Cr2WSe5 (P312) by r2SCAN+rVV10 -> unit cell volume (Z = 4) 675.5 Å³, volume per atom 21.11 Å³
HfTi (#221) by PBEsol -> unit cell volume 37.77 Å³, number of atoms in the cell 2, volume per atom 18.89 Å³
Cu3AgTiTe4 (I222) by PBEsol -> unit cell volume 432.5 Å³, number of formula units Z 2, volume per atom 24.03 Å³
SrCr2O7 (#137) by r2SCAN+U -> unit cell volume (Z = 8) 1194 Å³, volume per atom 14.93 Å³
Ga2GeN (#194) by PET-OMat-S (machine-learned potential) -> unit cell volume (8 atoms) 117.7 Å³
Ta2WMo (P4mm) by TM -> unit cell volume 66.79 Å³, number of atoms in the cell 4
Ti3Co2Si3 (#63) by r2SCAN -> unit cell volume (Z = 4) 430.4 Å³, volume per atom 13.45 Å³
Ga2AsSb (#122) by PBEsol -> unit cell volume 407.0 Å³, number of atoms in the cell 16
CdV2O5Cl2 (P21/m) by r2SCAN+rVV10 -> unit cell volume 319.0 Å³, number of formula units Z 2, volume per atom 15.95 Å³
Ba2FeNbO6 (#123) by PBEsol (remark: not the ground state) -> unit cell volume (10 atoms) 131.3 Å³
Pb4SSeTe2 (#12) by PBEsol -> unit cell volume 480.7 Å³, number of formula units Z 2
Ag2ZrSeTe2 (#36) by HSE06 -> unit cell volume 636.6 Å³, number of atoms in the cell 24, volume per atom 26.53 Å³